DFT results

With r2SCAN+rVV10, we obtain for NaHoSe2 (space group R-3m) a conduction-band density-of-states effective mass of 1.3 m₀, an electron effective density of states (Nc) at room temperature of 3.7e+19 per cm³, an energy separation between the two lowest conduction bands of 2.45 eV, a hole effective mass of 0.73 m₀, a m*_DOS,h of 1.4 m₀ and an effective density of states in the valence band at room temperature of 4.3e+19 per cm³.
With r²SCAN, we obtain for MnPt2O6 (space group #162) a distance to the convex hull of 150 meV per atom, a cohesion energy of 4.45 eV/atom, a D_calc of 9.90 g/cm^3 and a formation energy with SOC of -0.958 eV/atom.
Calculations on Pd3Sb4 (space group C2/m) (at 7.5 GPa) with optB88-vdW yield a density of electronic states g(E) within roughly 0.2 eV on either side of the Fermi level of 0.414 states/eV per atom.
With PBEsol, we obtain for Na2MgCl4 (space group #65) a computed E_g (direct) of 5.168 eV.
With r2SCAN+rVV10, we obtain for hexagonal ZnS (10-10) with a fcc Cu (100) overlayer, fit 3 (remark: this method failed a lab check: work of separation) a separation work of 1.34 J/m^2.
Calculations on the Pd5Al6(01-13) surface (space group #164) with r²SCAN yield a γ_surf of 1.3 J/m^2.
Calculations on Li substituting for Pd (5-fold site) in LaPd2SbP (space group Cmme) (1 in 12) with PBEsol yield a substitution energy E_sub of 0.8 eV.
With r²SCAN, we obtain for ZnGa3Al3 (space group P63/m) a bare intraband plasma frequency ħω_p of 10.49 eV, a lowest unscreened intraband plasma energy over electric-field directions of 10.42 eV, a first (lowest) plasmon energy of 14.39 eV, a LSPR quality factor −ε′/ε″ (λ = 633 nm) of 6.9, a solar absorptance α_s (opaque) of 4 % and a luminous transmittance of a 10 nm thick film of 9 %.